AgCdInS3 (Cm), Sr_Ag
functional: HSE
ε(0/+) − Ev: 1.23 eV
Ec − ε(0/+): 0.02 eV

Hf2Pd2AlBi (I-42d), electron transport
functional: HSE06+SOC
(S²σ/τ)_max at T = 300 K: 10 ×10¹⁰ W/(m K² s)
(S²σ/τ)_max at T = 600 K: 28 ×10¹⁰ W/(m K² s)
(S²σ/τ)_max at T = 900 K: 50 ×10¹⁰ W/(m K² s)